We ran MS2 on the oxygen interstitial in Cr3Si-type Nb3Sb (remark: in a cell of 16 atoms) and found that its E_bind (single O interstitial) is 2.04 eV and its change in cell volume induced by one extra oxygen atom is 10.6 Å³.
When the oxygen interstitial in Ta3B2 in P4/mbm, no. 127 is calculated with DFT (r2SCAN), the E_bind (single O interstitial) is 0.95 eV, the change in cell volume induced by one extra oxygen atom is 7.9 Å³ and the O-induced change in net cell magnetic moment (one atom added) is 0.00 Bohr magnetons.
When the oxygen interstitial in TiNb3Sn2C2 in P3m1, no. 156 is calculated with DFT (r2SCAN), the E_bind (single O interstitial) is 2.25 eV, the change in cell volume induced by one extra oxygen atom is 12.2 Å³ and the O-induced change in net cell magnetic moment (one atom added) is 0.00 Bohr magnetons.